At the r2SCAN+U+rVV10 level, RbAgNiCl6 (space group No. 149) shows a theoretical least direct gap of 0.60 eV.

According to r2SCAN meta-GGA, ScInN2 (space group No. 166) (under an applied pressure of 10 GPa) (remark: without LO-TO splitting) has a highest zone-center phonon frequency of 634 cm⁻¹.